We ran r2SCAN meta-GGA on a dilute Ge impurity in HfTi5N5 (C2/m, no. 12) and found that its E_sol(Ge) is 3.24 eV, its ΔH_sol(Ge) at saturation is 4.58 eV and its ΔV_rel(Ge) is 13.4 Å3.